1. rhombohedral Al₂BiTe₂ (space group R3̄m): r²SCAN+D4 unit-cell volume (hexagonal axes, Z = 6) 1007 Å³
2. tetragonal Mo₂Nb (space group P4/mmm): PET-OMat-S (machine-learned potential) unit-cell volume 99.27 Å³, number of formula units Z 2
3. trigonal Pu₂PON (space group P3m1): r2SCAN meta-GGA unit-cell volume 84.10 Å³, number of formula units Z 1, volume per atom 16.82 Å³
4. orthorhombic ZnPtSc (space group Cmcm): r2SCAN meta-GGA unit-cell volume 205.2 Å³, number of formula units Z 4
5. BaMn3O6 (space group P21/c): r2SCAN meta-GGA unit-cell volume 1023 Å³, number of formula units Z 8, volume per atom 12.79 Å³
6. cubic AlCu₄LiO₈ (space group F4̄3m): r²SCAN+U unit-cell volume (56 atoms) 539.8 Å³
7. orthorhombic Sn₈AuNi (space group C222): DFT (PBE) unit-cell volume 497.8 Å³, number of formula units Z 2
8. In4PAs3 (space group P3m1): DFT (PBE) unit-cell volume 229.8 Å³, number of formula units Z 1